Computed values

At the r²SCAN+rVV10 level, amorphous Al60Y40 oxide (remark: a learned potential made the glass) shows an electronic dielectric constant of 3.24 and a static dielectric constant of 12.6.
According to r²SCAN+rVV10, amorphous titanium niobium oxide (Nb/(Ti+Nb) = 0.43) (remark: a learned potential made the glass) has an electronic dielectric constant of 5.10 and a static dielectric constant of 26.5.
According to r²SCAN+rVV10, amorphous Ga54In26Zn20 oxide (remark: a learned potential made the glass) has an electronic dielectric constant of 3.90 and a static dielectric constant of 12.9.
At the r²SCAN+rVV10 level, a-Se-Ge-S (28 at.% Ge and 23 at.% S, balance Se) (remark: a learned potential made the glass) shows an electronic dielectric constant of 5.48 and a static dielectric constant of 7.34.
At the r²SCAN+rVV10 level, a-Se-As (36 at.% As, balance Se) (remark: a learned potential made the glass) shows an electronic dielectric constant of 7.88 and a static dielectric constant of 10.6.
At the r²SCAN+rVV10 level, a-IGTO (In:Ga:Sn = 61:29:10) (remark: a learned potential made the glass) shows an electronic dielectric constant of 4.20 and a static dielectric constant of 14.3.
According to r²SCAN+rVV10, amorphous La62Hf38 oxide (remark: a learned potential made the glass) has an electronic dielectric constant of 4.26 and a static dielectric constant of 24.6.
According to r²SCAN+rVV10, amorphous Si24Ge16S44Se16 (remark: a learned potential made the glass) has an electronic dielectric constant of 5.24 and a static dielectric constant of 8.53.
According to r²SCAN+rVV10, a-SiLaON (32.2 at.% Si, 4 at.% La, 50.4 at.% O and 13.4 at.% N) (remark: a learned potential made the glass) has an electronic dielectric constant of 2.77 and a static dielectric constant of 6.81.
According to r²SCAN+rVV10, amorphous Si94Y6 oxynitride with 48% N (remark: a learned potential made the glass) has an electronic dielectric constant of 3.19 and a static dielectric constant of 6.67.
At the r²SCAN+rVV10 level, amorphous silicon barium germanium boron oxide (Ba/(Si+Ba+Ge+B) = 0.31, Ge/(Si+Ba+Ge+B) = 0.11, B/(Si+Ba+Ge+B) = 0.07) (remark: a learned potential made the glass) shows an electronic dielectric constant of 2.63 and a static dielectric constant of 7.91.
At the r²SCAN+rVV10 level, amorphous indium tin zinc zirconium oxide (Sn/(In+Sn+Zn+Zr) = 0.29, Zn/(In+Sn+Zn+Zr) = 0.29, Zr/(In+Sn+Zn+Zr) = 0.08) (remark: a learned potential made the glass) shows an electronic dielectric constant of 4.43 and a static dielectric constant of 18.0.